Computed values

intermetallic YPt3Al9 (space group R32) by r²SCAN → mean Bader basin volume (Y) 15.6 Å³, mean Bader basin volume (Pt) 40.0 Å³, mean Bader basin volume (Al) 10.0 Å³
magnesium cadmium oxide MgCd3O4 (space group Cmmm), conduction electrons by HSE06 with spin–orbit coupling → Seebeck coefficient at 300 K (doping 1e+18 per cm³) -294 μV/K, Seebeck coefficient at 300 K (doping 1e+19 per cm³) -121 μV/K, Seebeck coefficient at 300 K (doping 1e+20 per cm³) -31 μV/K
Bi2NiGeO6 (space group R3) by r2SCAN+U → distance to the next valence band of its spin 0.06 eV
Ag2ZnSnS4 (space group I-42m), Al on Zn's site by HSE06 → transition level above valence band (+1/0) 1.32 eV, transition level below conduction band (+1/0) 0.02 eV
GaAlNAs (space group Cm), Sn atom occupying a Ga lattice site (Sn_Ga) (next to 3 N), 1-in-9 replacement by PBEsol → density of states within about 0.4 eV of the Fermi level 0.121 states/eV per atom
intermetallic Fe2Ni3 (space group C2/m) by r2SCAN+rVV10 → formation energy -0.1 eV per atom
CoGeS (space group P21/c), conduction electrons by r2SCAN with spin–orbit coupling (remark: The undoped crystal's own electrons and holes change the coefficient by 10 μV/K or more up to 10¹⁹ per cm³ at 300 K, up to 10²⁰ at 600 K and up to 10²¹ at 900 K, and the second set's often at heavier doping and lower temperature too. Those values, of which some even have their sign reversed, hang on the gap, and on giving electrons and holes the same relaxation time. r2SCAN usually makes a gap too narrow. HSE06 gives these bands a gap of 0.39 eV) → highest power factor over relaxation time (300 K) 20 ×10¹⁰ W/(m K² s), highest power factor over relaxation time (600 K) 45 ×10¹⁰ W/(m K² s), highest power factor over relaxation time (900 K) 49 ×10¹⁰ W/(m K² s)
intermetallic VAu2 (space group Cmcm) by vdW-DF2 → spin moment of V 2.26 μB